Ba2HfTiN4 in P4mm was studied in r2SCAN, where its rms displacement at 298 K (N, c) equals 0.092 Å and its rms displacement at 298 K (N, perpendicular to c) equals 0.085 Å. Mn5Sb2 in #72 was studied in r2SCAN, where its states at Fermi level with spin-orbit coupling equals 0.41 per eV per atom. Within r2SCAN+rVV10, GdSb (100) (Fm-3m)/Ti (0001) (P63/mmc), fit 2 is found to have a work of separation of 2.39 J/m², a shortest distance across of 2.74 Å and a contact potential of -0.591 eV. Within r2SCAN with HSE06 band edges, Al on V's site in AlVO4 in C2/m is found to have a transition level above valence band (+1/-1) of 1.44 eV, a transition level below conduction band (+1/-1) of 2.44 eV, a transition level above valence band (-1/-2) of 2.34 eV and a transition level below conduction band (-1/-2) of 1.53 eV. Within r2SCAN, ScZn12 in #139 is found to have a resistivity at 300 K of 11.0 μΩ cm. Within r2SCAN, ZnIn2SnO6 in #146 (temperature: 600 K) is found to have a frequency below which heat is carried (50%) of 58 cm-1 and a frequency below which heat is carried (90%) of 158 cm-1. Within r2SCAN, Sr2TbCu2GaO7 in Ima2 is found to have a nearest neighbours (Ga–O) of 1.83 Å, a nearest neighbours (Cu–O) of 1.92 Å, a nearest neighbours (Tb–O) of 2.38 Å and a nearest neighbours (Sr–O) of 2.46 Å. Within r2SCAN, a substitutional I impurity at the Te site in RbK2TeH in #123 (sublattice concentration 1/8) is found to have a lattice constant a of 5.428 Å, a lattice constant c of 5.567 Å, a mean distance from the doped site to its 12 nearest neighbours of 4.000 Å and a change in volume per atom of 1.938 %. Within r2SCAN, Ga4Ge3 in #6 is found to have a density of 5.61 g/cm³, an energy above competing phases of 46 meV/atom, a cohesive energy of 3.24 eV/atom and a states at Fermi level of 0.20 per eV per atom. Co5GaAl4 in P4/mmm was studied in r2SCAN, where its lattice constant a equals 2.828 Å, its lattice constant c equals 14.13 Å, its density equals 6.940 g/cm³ and its mean distance to the nearest neighbour equals 2.447 Å. Cs2AuH5 in #107 was studied in PBEsol+D3, where its formation energy equals -0.29 eV/atom. LaIn2GaBr6 in #146 was studied in r2SCAN with spin–orbit coupling, where its r2SCAN gap with the coupling equals 2.97 eV. Within PBEsol, RbKCsTiOF5 in #44 is found to have a volume of 20.8 Å³/atom. SrReO4Cl in C2/m was studied in r2SCAN, where its hole mass (along c) equals 0.77 m_e. UReC2 in #62 was studied in r2SCAN, where its electrons per atom (filled shells, U 6d) equals 2.7, its electrons per atom (filled shells, U 5f) equals 2.8, its band centre from the Fermi level (filled shells, U 5f) equals -1.36 eV, its electrons per atom (filled shells, Re 5d) equals 5.3, its band centre from the Fermi level (filled shells, Re 5d) equals -4.05 eV and its electrons per atom (filled shells, C 2p) equals 3.0. Within HSE06+BSE, CsKH2I4 in #97 is found to have a binding energy of the lowest direct exciton of 0.688 eV and a refractive index at 589 nm with excitons of 2.103. Within r2SCAN with HSE06 band edges, a La antisite on the Tm site in orthorhombic perovskite LaTmO3 (in the growth regime where the defect forms most readily) (remark: further charges may be stable) is found to have a formation energy with Fermi level at valence band top (charge -1) of 6.29 eV, a formation energy with Fermi level at valence band top (charge -2) of 11.81 eV, a formation energy with Fermi level at valence band top (charge -3) of 17.42 eV and a formation energy with Fermi level at valence band top (charge -4) of 23.23 eV. CuV2O6 (copper(II) metavanadate) in #15 was studied in r2SCAN+U, where its energy above hull equals 7 meV/atom and its density equals 3.67 g/cm³. SbB7O12 in #1 was studied in r2SCAN, where its computed band gap equals 5.38 eV. Hf2TaAl in #123 was studied in PBEsol, where its lowest optical phonon at the zone centre (negative if imaginary) equals 118.3 cm⁻¹. A substitutional N impurity at the O site in Mg2Mo3O8 in #186 (site 2a: 0 0 0.05) was studied in r2SCAN with HSE06 band edges, where its unpaired electrons (charge +1) equals 0.00, its unpaired electrons (charge 0) equals 1 and its unpaired electrons (charge -1) equals 0.00. Within LDA, FeSi2 (iron disilicide) in #123 ((001) biaxial strain, ε_∥ = -2.4%, ε_⊥ = 0) is found to have a lowest optical phonon at the zone centre (negative if imaginary) of 245.6 cm⁻¹. amorphous Zr79Ti21 oxide was studied in r2SCAN+rVV10 (remark: a learned potential made the glass; this method failed its lab check; its conductivities tend to be low), where its Allen-Feldman thermal conductivity (100 K) equals 0.501 W/(m K), its Allen-Feldman thermal conductivity (150 K) equals 0.730 W/(m K), its Allen-Feldman thermal conductivity (200 K) equals 0.894 W/(m K), its Allen-Feldman thermal conductivity (250 K) equals 1.01 W/(m K), its Allen-Feldman thermal conductivity (400 K) equals 1.19 W/(m K) and its Allen-Feldman thermal conductivity (500 K) equals 1.24 W/(m K). Within Boltzmann equation in r2SCAN, CaGd2O4 in Fd-3m (remark: without scattering by spins) is found to have a ratio of the best direction's lattice thermal conductivity to the worst's at 300 K by the Boltzmann equation in r2SCAN of 1.00, a lattice thermal conductivity in its worst direction at 300 K by the Boltzmann equation in r2SCAN of 12.12 W/(m K) and a mean lattice thermal conductivity at 300 K by the Boltzmann equation in r2SCAN of 12.12 W/(m K).